With HSEsol, we obtain for CdSc2O4 (Pnma) a calculated E_g (direct) of 4.41 eV, a density ρ of 5.57 g cm⁻³ and a signed distance to the hull of all other phases (positive above) of 70 meV atom⁻¹.
With DFT-r2SCAN, we obtain for the (001) surface of Li2CuO2 (C2/m) (ending in Li over O) an isotropic part of the surface stress tensor (positive for tension) of 1.4 N/m.